Calculations on cubic AcFeO3 (space group Pm-3m, No. 221) with HSE06 fit to orders, Monte Carlo (remark: classical, and 962 K with the quantum factor) yield a T_N from exchange constants fitted to HSE06 energies of spin configurations of 687 K.